Calculated properties

According to r2SCAN, Ni5GeAs [P4/mmm] has a net moment per formula unit of 0.00 μB.
According to rVV10, CuFeS2 [I-42d] (remark: in its own antiferromagnetic order) has a total spin moment per formula unit of 0.00 μB.
At the r2SCAN level, Ca2La2Zn3 [R-3m] shows a net magnetic moment of 0.00 μB/formula unit.
At the PBE level, KCuZrSe3 [Cmcm] shows a net magnetic moment of 0.00 μB per formula unit.
According to r²SCAN+rVV10, Ag$_3$FeCl$_6$ [P2$_1$/c, No. 14] has a total magnetic moment of 0.00 μB/formula unit.
At the PBEsol level, MnGe$_4$Se$_5$ [I4, No. 79] (remark: other calculations of this phase find no net moment) shows a total magnetic moment of 5.0 μB per formula unit.
According to r²SCAN+rVV10, Pt$_2$SeS [P$\bar{4}$m2, No. 115] has a magnetic moment per formula unit of 0.00 μB.
At the r2SCAN level, Nb3VWReB4 [Pm] shows a magnetic moment per formula unit of 0.00 μB.
At the PBEsol level, MgMnCo2 [R-3m] (remark: doubtful) shows a total magnetic moment of 0.00 μB per formula unit.
At the r2SCAN level, Ti$_3$CrC [C2, No. 5] shows a magnetic moment per formula unit of 0.00 μB.
At the r2SCAN level, Sr5Bi3O12 [P-1] shows a net magnetic moment of 0.00 μB/formula unit.
According to HSEsol, LuHfTaO$_6$ [P2$_1$2$_1$2$_1$, No. 19] has a magnetic moment of 0.00 μB/formula unit.
According to r2SCAN, SrCa$_{11}$(O$_2$)$_6$F$_{12}$ [P1, No. 1] has a magnetic moment per formula unit of 0.00 μB.
At the HSE06 level, Nb2VO6 [C2/m] (remark: another spin order may be lower) shows a total spin moment of 3.00 μB per formula unit.
According to r2SCAN, GdNi$_2$B$_2$C [I4/mmm, No. 139] has a total magnetic moment of 7.28 μB/formula unit.
At the r2SCAN level, GeSi2O6 [Cm] shows a total spin moment per formula unit of 0.00 μB.
According to r2SCAN, MgAl$_2$SiN$_4$ [I$\bar{4}$2m, No. 121] has a magnetic moment per formula unit of 0.00 μB.
At the r2SCAN level, Rh$_4$PtZn$_4$Ge [R$\bar{3}$m, No. 166] shows a total magnetic moment of 0.00 μB per formula unit.
At the PBE level, full-Heusler Co$_2$FeGe shows a total magnetic moment of 5.63 μB per formula unit.
According to r2SCAN, NaLiMnI$_4$ [I$\bar{4}$, No. 82] (remark: another spin order may be lower) has a net moment per formula unit of 5.00 μB.
According to r2SCAN, RbNaPdH$_2$ [I4mm, No. 107] has a magnetic moment per formula unit of 0.00 μB.
At the LDA level, MnP$_2$GeSe$_6$ [C2, No. 5] (remark: another spin order may be lower) shows a net moment of 5.0 μB/formula unit.
At the r²SCAN+D4 level, HfMo$_2$O$_8$ [P$\bar{3}$1c, No. 163] shows a magnetic moment per formula unit of 0.00 μB.
According to HSE06, CaHfO3 [I4/mcm] has a net moment of 0.00 μB/formula unit.
At the r2SCAN level, Mo4AlS8 [F-43m] shows a total magnetic moment of 0.98 μB per formula unit.
According to RPBE, 6H-B phase of Ba$_3$NiSb$_2$O$_9$ (remark: in its own antiferromagnetic order) has a magnetic moment per formula unit of 0.00 μB.
According to r2SCAN, NaCaC2 [Imm2] has a net moment per formula unit of 0.00 μB.
According to optB88-vdW, CaCu5-type LaNi$_5$ [P6/mmm, No. 191] has a total spin moment of 1.26 μB per formula unit.
At the r²SCANh level, NaAg7Cd16Al8S32 [I-42m] shows a magnetic moment of 0.00 μB/formula unit.
At the r2SCAN level, InSn$_3$ [P$\bar{4}$m2, No. 115] shows a net moment m per formula unit of 0.00 μ_B.
At the r²SCAN+rVV10 level, CsC$_6$ [P6$_3$/mmc, No. 194] shows a magnetic moment of 0.00 μB/formula unit.
According to PBE, YBaCuMnO$_5$ [P4mm, No. 99] (remark: another spin order may be lower) has a total magnetic moment of 3.72 μB/formula unit.